monoclinic CuSrSbOSe2 (space group P21/m, monoclinic), La-on-Sr substitution (La_Sr) | r2SCAN with HSE06 band edges | transition level above valence band (+1/-1) 1.51 eV | transition level below conduction band (+1/-1) 0.35 eV
tetragonal Hf3Se2 (space group I4/mmm, tetragonal), +1.5% uniaxial deformation along [110] | r2SCAN+D3(BJ) | volume 21.2 Å³/atom
monoclinic WRb2O4 (space group C2/m, monoclinic), Cl-on-O substitution (Cl_O), Wyckoff 8j, (x, y, z) = (0.14, 0.27, 0.08), defect E_f minimized over growth conditions | r2SCAN with HSE06 band edges (remark: further charges may be stable) | formation energy with Fermi level at valence band top (charge +1) -1.30 eV | formation energy with Fermi level at valence band top (charge 0) 2.84 eV | formation energy with Fermi level at valence band top (charge -1) 7.94 eV
cubic CaLi6Br8 (space group Fm-3m, cubic) | r²SCAN | mean electron mass 0.37 m_e
trigonal Au3Sb2 (space group P-3m1, trigonal) | r²SCAN | plasma frequency 6.74 eV | rms Fermi velocity 9.12 ×10⁵ m/s | resistivity times mean free path 10.3 ×10⁻¹⁶ Ω m² | lowest plasma frequency 6.03 eV | highest plasma frequency 7.08 eV | resistivity times mean free path along best axis 9.58 ×10⁻¹⁶ Ω m²
MgHf2O5 (space group Cmcm), Hf vacancy | r2SCAN with HSE06 band edges | unpaired electrons (charge +2) 2 | unpaired electrons (charge +1) 1 | unpaired electrons (charge 0) 0.00 | unpaired electrons (charge -1) 1 | unpaired electrons (charge -2) 0.00 | unpaired electrons (charge -3) 1
tetragonal OsRb2Cl4F2 (space group I4/mmm, tetragonal), 189Os Mössbauer spectrum | r2SCAN+rVV10 | isomer shift against a source of ¹⁸⁹Ir (Os) 0.94 mm/s
tetragonal Zn2AgLa3 (space group P4/mmm, tetragonal), (001) surface, terminated by a half layer of Ag over La | r²SCAN | surface energy 0.97 J/m2
LiV2I6 (space group C2) | r2SCAN+U+rVV10 | mean Bader charge (Li) 0.90 e | mean Bader charge (V) 1.33 e | mean Bader charge (I) -0.59 e
orthorhombic La2BaO4 (space group Cmce, orthorhombic), (111) surface | r²SCAN | surface energy 0.50 J/m2
triclinic VAg2RbBr8 (space group P-1, triclinic) | r2SCAN+rVV10 | energy above hull 43 meV/atom | cohesive energy 2.85 eV/atom | density 4.82 g/cm³
tetragonal PdPt2Rh (space group P4/mmm, tetragonal) | HSE | elastic Debye temperature 254.8 K
MgRhTeO6 (space group P-31c) | HSE | sizes of the largest moments within atomic spheres (Rh) 0.58 μB
monoclinic Ti2Bi2O7 (space group C2/m, monoclinic), interstitial O (O_i) | r2SCAN with HSE06 band edges (remark: further charges may be stable) | zero phonon line (electron capture at charge -1) 3.05 eV | relaxation energy (electron capture at charge -1) 1.23 eV | mean phonon energy (electron capture at charge -1) 59 meV | lower bound on the Huang Rhys factor (electron capture at charge -1) 20.8 | classical barrier to nonradiative capture (electron capture at charge -1) 0.67 eV | emission peak if radiative (electron capture at charge -1) 1.81 eV
tetragonal Sn2Ir2Ce (space group P4/nmm, tetragonal) | r²SCAN | states at the Fermi level per eV per atom of its element (Ce 5d) 0.56 | states at the Fermi level per eV per atom of its element (Ce 4f) 0.51 | states at the Fermi level per eV per atom of its element (Ir 5d) 0.37 | states at the Fermi level per eV per atom of its element (Sn 5s) 0.033 | states at the Fermi level per eV per atom of its element (Sn 5p) 0.30
4H-SiC, Ga-on-C substitution (Ga_C), 2b position, fractional coordinates 1/3, 2/3, 0.44 | HSE | emission width at 300 K (hole capture at charge -1) 0.42 eV